We ran DFT-PBEsol on MgCdZn2Te4 in Cm and found that its unit cell volume is 492.9 Å³ and its number of formula units Z is 2.
When Ac3GaO6 in Cmc2_1 is calculated with DFT-r2SCAN, the unit cell volume is 695.6 Å³ and the number of formula units Z is 4.
When NiPd2Te2 in Ibam is calculated with DFT-r2SCAN, the unit cell volume (20 atoms) is 373.4 Å³.
We ran rev-vdW-DF2 on Ag5Cu2Al5 in P3m1 and found that its unit cell volume is 189.7 Å³, its number of formula units Z is 1 and its volume per atom is 15.81 Å³.